{"formula": "LiC4PN4F2", "sg": "Pbcm, #57", "xc": "r2SCAN meta-GGA", "electron DOS mass mde [m_e]": 3.5, "effective density of states in the conduction band at 300 K [per cm³]": 1.6e+20, "ΔE to next CB [eV]": 0.00, "hole effective mass [m_e]": 15, "density of states effective mass of holes [m_e]": 16, "effective valence band density of states (300 K) [per cm³]": 1.6e+21}
{"formula": "Am2AtBr3", "sg": "P6_3mc, #186", "xc": "r2SCAN+rVV10", "electron DOS mass mde [m_e]": 0.95, "effective density of states in the conduction band at 300 K [per cm³]": 2.3e+19, "spacing of the two lowest conduction bands in the spin channel of the CBM [eV]": 0.00, "energy separation to the opposite-spin conduction band minimum [eV]": 0.61, "hole effective mass [m_e]": 3.8, "density of states effective mass of holes [m_e]": 3.5}
{"formula": "ordered Cd0.75Zn0.25Te", "sg": "P-43m, #215", "xc": "r2SCAN+rVV10", "electron DOS mass mde [m_e]": 0.10, "effective density of states in the conduction band at 300 K [per cm³]": 7.9e+17, "ΔE to next CB [eV]": 1.37, "hole effective mass [m_e]": 0.60, "density of states effective mass of holes [m_e]": 1.8, "effective valence band density of states (300 K) [per cm³]": 6.1e+19}
{"formula": "Y3In3USe8", "sg": "R-3m", "xc": "r2SCAN+rVV10", "electron DOS mass mde [m_e]": 7.9, "effective density of states in the conduction band at 300 K [per cm³]": 5.6e+20, "spacing of the two lowest conduction bands in the spin channel of the CBM [eV]": 0.09, "hole effective mass [m_e]": 0.33, "density of states effective mass of holes [m_e]": 0.37, "effective valence band density of states (300 K) [per cm³]": 5.7e+18}
{"formula": "C3H11Br3InNSi", "sg": "P21/c", "xc": "r2SCAN+rVV10", "electron DOS mass mde [m_e]": 0.75, "effective density of states in the conduction band at 300 K [per cm³]": 1.6e+19, "ΔE to next CB [eV]": 0.29, "hole effective mass [m_e]": 12, "density of states effective mass of holes [m_e]": 9.5, "effective valence band density of states (300 K) [per cm³]": 7.3e+20}
{"formula": "Ca2Ag2F7 (calcium silver fluoride)", "sg": "C2/m, #12", "xc": "r2SCAN meta-GGA", "electron DOS mass mde [m_e]": 9.7, "effective density of states in the conduction band at 300 K [per cm³]": 7.6e+20, "spacing of the two lowest conduction bands in the spin channel of the CBM [eV]": 2.87, "energy separation to the opposite-spin conduction band minimum [eV]": 2.68, "hole effective mass [m_e]": 11, "density of states effective mass of holes [m_e]": 6.9}
{"formula": "Mg3TeSe2", "sg": "Cc, #9", "xc": "r2SCAN+rVV10", "electron DOS mass mde [m_e]": 0.21, "effective density of states in the conduction band at 300 K [per cm³]": 2.4e+18, "ΔE to next CB [eV]": 1.13, "hole effective mass [m_e]": 1.4, "density of states effective mass of holes [m_e]": 2.8, "effective valence band density of states (300 K) [per cm³]": 1.2e+20}
{"formula": "Cu11Mg4O15 (copper magnesium oxide)", "sg": "Pm, #6", "xc": "r2SCAN meta-GGA", "electron DOS mass mde [m_e]": 6.4, "effective density of states in the conduction band at 300 K [per cm³]": 4e+20, "spacing of the two lowest conduction bands in the spin channel of the CBM [eV]": 0.01, "hole effective mass [m_e]": 3.1, "density of states effective mass of holes [m_e]": 4.9, "effective valence band density of states (300 K) [per cm³]": 2.8e+20}
{"formula": "Gd2Ge2O7", "sg": "P1, #1", "xc": "r2SCAN meta-GGA", "electron DOS mass mde [m_e]": 0.52, "effective density of states in the conduction band at 300 K [per cm³]": 9.3e+18, "spacing of the two lowest conduction bands in the spin channel of the CBM [eV]": 0.28, "energy separation to the opposite-spin conduction band minimum [eV]": 0.02, "hole effective mass [m_e]": 27, "density of states effective mass of holes [m_e]": 9.4}
{"formula": "farringtonite-type Co3(PO4)2", "xc": "r2SCAN+U", "electron DOS mass mde [m_e]": 18, "effective density of states in the conduction band at 300 K [per cm³]": 1.9e+21, "spacing of the two lowest conduction bands in the spin channel of the CBM [eV]": 0.00, "hole effective mass [m_e]": 8.2, "density of states effective mass of holes [m_e]": 7.3, "effective valence band density of states (300 K) [per cm³]": 5e+20}
{"formula": "Li4MgTeO6", "sg": "C2", "xc": "r2SCAN meta-GGA", "electron DOS mass mde [m_e]": 0.67, "effective density of states in the conduction band at 300 K [per cm³]": 1.4e+19, "ΔE to next CB [eV]": 3.44, "hole effective mass [m_e]": 2.4, "density of states effective mass of holes [m_e]": 3.2, "effective valence band density of states (300 K) [per cm³]": 1.5e+20}
{"formula": "Sr14Sn3P12", "sg": "R3", "xc": "r2SCAN+rVV10", "electron DOS mass mde [m_e]": 2.9, "effective density of states in the conduction band at 300 K [per cm³]": 1.3e+20, "ΔE to next CB [eV]": 0.17, "hole effective mass [m_e]": 4.7, "density of states effective mass of holes [m_e]": 9.1, "effective valence band density of states (300 K) [per cm³]": 6.9e+20}
{"formula": "Tl3PmBi2S6 (thallium promethium bismuth sulfide)", "sg": "C2/m, #12", "xc": "r2SCAN+rVV10", "electron DOS mass mde [m_e]": 0.28, "effective density of states in the conduction band at 300 K [per cm³]": 3.7e+18, "ΔE to next CB [eV]": 0.93, "hole effective mass [m_e]": 0.95, "density of states effective mass of holes [m_e]": 0.98, "effective valence band density of states (300 K) [per cm³]": 2.4e+19}
{"formula": "AcInTe2 (actinium indium telluride)", "sg": "R-3m, #166", "xc": "r2SCAN+rVV10", "electron DOS mass mde [m_e]": 1.4, "effective density of states in the conduction band at 300 K [per cm³]": 4.3e+19, "ΔE to next CB [eV]": 0.88, "hole effective mass [m_e]": 0.23, "density of states effective mass of holes [m_e]": 0.22, "effective valence band density of states (300 K) [per cm³]": 2.5e+18}
{"formula": "C8H16O5Sn", "sg": "C2/c, #15", "xc": "r2SCAN+rVV10", "electron DOS mass mde [m_e]": 16, "effective density of states in the conduction band at 300 K [per cm³]": 1.6e+21, "ΔE to next CB [eV]": 0.00, "hole effective mass [m_e]": 2.8, "density of states effective mass of holes [m_e]": 5.4, "effective valence band density of states (300 K) [per cm³]": 3.2e+20}
{"formula": "Cs3ReCl2F6", "sg": "C2/m", "xc": "r2SCAN meta-GGA", "electron DOS mass mde [m_e]": 16, "effective density of states in the conduction band at 300 K [per cm³]": 1.6e+21, "spacing of the two lowest conduction bands in the spin channel of the CBM [eV]": 4.22, "energy separation to the opposite-spin conduction band minimum [eV]": 0.83, "hole effective mass [m_e]": 43, "density of states effective mass of holes [m_e]": 11}
{"formula": "BaCoNbO5 (barium cobalt niobium oxide)", "sg": "C2/c, #15", "xc": "r2SCAN+U", "electron DOS mass mde [m_e]": 10, "effective density of states in the conduction band at 300 K [per cm³]": 8.3e+20, "spacing of the two lowest conduction bands in the spin channel of the CBM [eV]": 0.00, "hole effective mass [m_e]": 4.7, "density of states effective mass of holes [m_e]": 7.7, "effective valence band density of states (300 K) [per cm³]": 5.3e+20}
{"formula": "SbP4O12", "sg": "C2/c, #15", "xc": "r2SCAN meta-GGA", "electron DOS mass mde [m_e]": 8.7, "effective density of states in the conduction band at 300 K [per cm³]": 6.4e+20, "spacing of the two lowest conduction bands in the spin channel of the CBM [eV]": 0.00, "hole effective mass [m_e]": 30, "density of states effective mass of holes [m_e]": 17, "effective valence band density of states (300 K) [per cm³]": 1.8e+21}
{"formula": "Y3BiRu4O14 (yttrium bismuth ruthenium oxide)", "sg": "R-3m, #166", "xc": "r2SCAN meta-GGA", "electron DOS mass mde [m_e]": 2.4, "effective density of states in the conduction band at 300 K [per cm³]": 9.3e+19, "spacing of the two lowest conduction bands in the spin channel of the CBM [eV]": 0.08, "hole effective mass [m_e]": 4.2, "density of states effective mass of holes [m_e]": 3.6, "effective valence band density of states (300 K) [per cm³]": 1.7e+20}
{"formula": "LiPaSeS2", "sg": "P2_1/m, #11", "xc": "r2SCAN meta-GGA", "electron DOS mass mde [m_e]": 11, "effective density of states in the conduction band at 300 K [per cm³]": 9.1e+20, "ΔE to next CB [eV]": 0.00, "hole effective mass [m_e]": 0.45, "density of states effective mass of holes [m_e]": 0.58, "effective valence band density of states (300 K) [per cm³]": 1.1e+19}
{"formula": "Rb2PbCeO4 (rubidium lead cerium oxide)", "sg": "P2/m, #10", "xc": "r2SCAN meta-GGA", "electron DOS mass mde [m_e]": 9.9, "effective density of states in the conduction band at 300 K [per cm³]": 7.8e+20, "ΔE to next CB [eV]": 0.14, "hole effective mass [m_e]": 1.2, "density of states effective mass of holes [m_e]": 1.5, "effective valence band density of states (300 K) [per cm³]": 4.5e+19}
{"formula": "Na3SnCl6 (sodium tin chloride)", "sg": "R3, #146", "xc": "r2SCAN+rVV10", "electron DOS mass mde [m_e]": 5.6, "effective density of states in the conduction band at 300 K [per cm³]": 3.3e+20, "spacing of the two lowest conduction bands in the spin channel of the CBM [eV]": 3.60, "hole effective mass [m_e]": 30, "density of states effective mass of holes [m_e]": 19, "effective valence band density of states (300 K) [per cm³]": 2.2e+21}
{"formula": "Ra2CuO3 (radium copper oxide)", "sg": "Immm, #71", "xc": "r2SCAN meta-GGA", "electron DOS mass mde [m_e]": 3.2, "effective density of states in the conduction band at 300 K [per cm³]": 1.4e+20, "spacing of the two lowest conduction bands in the spin channel of the CBM [eV]": 1.10, "hole effective mass [m_e]": 0.62, "density of states effective mass of holes [m_e]": 1.9, "effective valence band density of states (300 K) [per cm³]": 6.6e+19}
{"formula": "BaSrMgAsP", "sg": "Cmc2_1, #36", "xc": "r2SCAN+rVV10", "electron DOS mass mde [m_e]": 0.50, "effective density of states in the conduction band at 300 K [per cm³]": 8.8e+18, "ΔE to next CB [eV]": 0.80, "hole effective mass [m_e]": 0.90, "density of states effective mass of holes [m_e]": 0.98, "effective valence band density of states (300 K) [per cm³]": 2.4e+19}